Computed values

1. UPdGa5 [P4/mmm]: r²SCAN C11 188 GPa, C12 35.0 GPa, C13 62.8 GPa, C33 193 GPa, C44 59.4 GPa, C66 48.7 GPa
2. NbRu₂Zn [#225]: r²SCAN C11 318 GPa, C12 195 GPa, C44 111 GPa
3. PbPd(IO3)4 [P1]: r²SCAN C24 2.5 GPa, C25 0.6 GPa, C26 -2.8 GPa, C34 1.6 GPa, C35 5.0 GPa, C36 -1.7 GPa
4. Y3CoO6 [Cmc21]: r2SCAN+U and HSE06 C11 249 GPa, C12 75.0 GPa, C13 91.8 GPa, C22 234 GPa, C23 85.3 GPa, C33 313 GPa
5. CaPdIn₂ [#63]: r²SCAN C11 110 GPa, C12 46.4 GPa, C13 61.6 GPa, C22 89.0 GPa, C23 47.2 GPa, C33 96.6 GPa
6. La₂Ag₃GaAl₄ [#115]: r²SCAN C11 144 GPa, C12 36.2 GPa, C13 65.6 GPa, C33 116 GPa, C44 48.2 GPa, C66 36.6 GPa